First-principles data

KCeP2S6 [P21/c]; r²SCAN; magnetic moment 1.0 μB per formula unit
KCoZrS₃ [Cmcm]; r²SCAN; magnetic moment per formula unit 0.00 μB
Ca₂FeAlO₅ (tetracalcium aluminoferrite) [Pnma]; r²SCAN+U; net magnetisation 0.00 μB per formula unit
PtIn₂I₆ [R-3]; r²SCAN+rVV10; total spin moment per formula unit 0.00 μB
SmAcAl [Pnma]; r²SCAN (remark: 4f moments left out); total spin moment per formula unit 0.00 μB
MgCe [Pm-3m]; HISS (remark: doubtful); total spin moment 0.19 μB per formula unit
As₂S [P-1]; r²SCAN+rVV10; net magnetic moment 0.00 μB/formula unit
InTeS [P2₁/c]; HSEsol; net magnetic moment 0.00 μB per formula unit
ThCr2Si2-type BaCu₂S₂; r²SCAN+rVV10; magnetic moment 0.00 μB per formula unit
Mn2FePt9 [P4/mmm]; r²SCAN+rVV10; total spin moment per formula unit 13.91 μB
TlCuF₆ [R-3]; r²SCAN+U; total spin moment per formula unit 0.00 μB
K₂NiF₂Br₂ [C2/m]; GGA-PBEsol (remark: another spin order may be lower); net magnetic moment 2.00 μB per formula unit
TaRu [P4/mmm]; r²SCAN; net magnetisation 0.00 μB per formula unit
Mg2InGa4 [I4/mmm]; r²SCAN; magnetic moment 0.00 μB/formula unit
Ba₃Si₄ [Immm]; GGA-PBE; magnetic moment 0.00 μB per formula unit
Y₅Bi₄Se [I4/m]; r²SCAN+rVV10; net magnetisation 0.00 μB per formula unit
Ru₃Ga [P6₃/mmc]; LDA; magnetic moment per formula unit 0.00 μB
Cs₃CuMnO₄ [Cmcm]; r²SCAN (remark: another spin order may be lower); total magnetic moment 4.00 μB/formula unit
Fe₃Pt₄Al [Pmmm]; r²SCAN; total magnetic moment per formula unit 10.68 Bohr magnetons
LaHg₃ [P6₃/mmc]; r²SCAN; total magnetic moment 0.00 μB/formula unit
NaPaO3 [Pnma]; r²SCAN+rVV10; total magnetic moment 0.00 μB/formula unit
VMnFeAl [F-43m]; PBEsol+SOC; total magnetic moment per formula unit 0.96 Bohr magnetons
Cd₅Te₄Se [I-4]; r²SCAN+rVV10; total spin moment per formula unit 0.00 μB
AgZnCo4Se8 [F-43m]; r²SCAN; total spin moment 0.00 μB per formula unit
Fe4Pd5 [I4/mmm]; r²SCAN; total magnetic moment 14.38 μB per formula unit
Re₃S₃SeTe₂ [Cm]; r²SCAN (remark: another spin order may be lower); net magnetic moment 1.00 μB per formula unit
ZrFe₆Si₆ [P6/mmm]; TPSS (remark: not the ground state); magnetic moment 7.66 μB/formula unit
Nb₂Fe [I4/mmm]; HSE; magnetic moment per formula unit 0.82 μB
Sc7Ti4N12 [P1]; r²SCAN; net moment 0.00 μB/formula unit
C₂CuN₂Se₂ [C2/m]; r²SCAN+D3(BJ) (remark: another spin order may be lower); net magnetic moment 0.69 μB per formula unit
Be₉Zn₃As₄Te₆ [C222]; r²SCAN; net magnetic moment 0.00 μB/formula unit
Fe₅Sn₂Si [Cmmm]; GGA-PBEsol (remark: not the ground state); magnetic moment 1.62 μB/formula unit